DFT results

trigonal ordered CoAl₀.₅In₀.₅ (space group #164) | DFT-PBEsol | unit cell volume 155.7 Å³ | number of atoms in the cell 12